Calculated properties

Q: What does r2SCAN shifted to the HSE06 gap + SOC give for Tl2BiF5 in Immm?
A: The onset of direct absorption at 1 per μm is 3.93 eV, the computed onset above band gap is 0.00 eV, the onset of direct absorption at 10 per μm is 4.02 eV, the direct absorption at 589 nm is 0.00 per μm and the efficiency of an ideal solar cell 0.5 μm thick by direct absorption is 0.1 %.